DFT results

Within DFT-r2SCAN, CsPt3TlPb3 (R-3m) is found to have a root-mean-square Fermi velocity of 3.86 10⁵ m/s and a ratio of the middle to the lowest plasma frequency of 3.0.
TaHfC2 (P4/mmm) was studied in DFT-PBEsol, where its lowest optical phonon at the zone centre (negative if imaginary) equals 162.7 cm⁻¹, its resistivity from phonons at 300 K (in the basal plane) equals 16.38 μΩ cm, its resistivity from phonons at 300 K (along c) equals 12.69 μΩ cm, its electron-phonon coupling constant λ equals 0.552 and its electrons' mean free path at 300 K equals 6.977 nm.
Within DFT-r2SCAN, Re6BC3 (P-6m2) is found to have a density of 17.57 g/cm³, an energy above competing phases of 30 meV/atom, a cohesive energy of 7.54 eV/atom and a states at Fermi level of 0.23 per eV per atom.
PdTe2 (P-3m1) was studied in BLYP, where its lowest optical phonon at the zone centre (negative if imaginary) equals 72.92 cm⁻¹.
InSbNAs (P3m1) was studied in DFT-r2SCAN, where its energy of formation equals 0.30 eV/atom.
Within GFN1-xTB (tight binding), zinc-blende AlP (F-43m) (+2% uniaxial strain along [111]) is found to have a volume of 21.8 Å³/atom.
Within DFT-PBE, MgCdZn2S3Te (Pmm2) (3 + 3 superlattice) is found to have a density of 4.156 g/cm³, a mean distance to the nearest neighbour of 2.463 Å, a lattice constant a of 4.094 Å, a lattice constant b of 4.140 Å, a lattice constant c of 34.74 Å and a mean distance from Cd to its 4 nearest neighbours of 2.645 Å.
Within DFT-PBE, Pr3Mg3Cu2Ag (P-62m) is found to have an energy of formation of -0.20 eV/atom.